First-principles data

With r2SCAN, we obtain for a (101) film of Y4ZnAl (about 10 Å thick, with Sc for the outermost Y) a DOS within ~0.2 eV of EF of 1.208 states/eV per atom.
Calculations on La4PSbAs2 in Cmmm (ε_biax = -2.25% in the (001) plane, all other strains zero) with PBEsol yield a DOS within ~0.2 eV of EF of 0.141 states/eV per atom, an E_strained − E_unstrained of 16.07 meV/atom and an average of the two in-plane principal stresses (tension taken as positive) of -4.062 GPa.
Calculations on ZnHfPtPd in F-43m with optB88-vdW yield a DOS within ~0.2 eV of EF of 0.509 states/eV per atom and a Fermi-surface average of vF of 5.765 10⁵ m/s.
With HSE03, we obtain for ScZr4Cu in P4/mmm a DOS within ~0.2 eV of EF of 1.073 states/eV per atom.
Calculations on the (101) facet of YbPb in P4/mmm (5.5 Å thick film) with r2SCAN+D3(BJ) (remark: doubtful) yield a DOS within ~0.2 eV of EF of 0.472 states/eV per atom.
Calculations on CuAu2BiIn in P3m1 with rev-vdW-DF2 yield a DOS within ~0.2 eV of EF of 0.348 states/eV per atom.
With HSE03, we obtain for RuNi2Cu in P-6m2 (+0.5% biaxial strain in the (11-20) plane) a DOS within ~0.2 eV of EF of 0.687 states/eV per atom, a Fermi-surface average of vF of 4.853 10⁵ m/s, an E_strained − E_unstrained of 0.654 meV/atom and an average of the two in-plane principal stresses (tension taken as positive) of 1.718 GPa.
Calculations on the (10-10) facet of ScAl2 in P63/mmc (4.6 Å thick film) with HISS yield a DOS within ~0.2 eV of EF of 0.426 states/eV per atom.